{"formula": "cubic Na2WO4", "case": "(001) in-plane biaxial strain of +1.6%", "xc": "r2SCAN", "calculated smallest direct gap [eV]": 5.441}
{"formula": "trigonal CdH2O2", "sg": "No. 164", "xc": "r2SCAN+D3(BJ)", "calculated smallest direct gap [eV]": 2.640}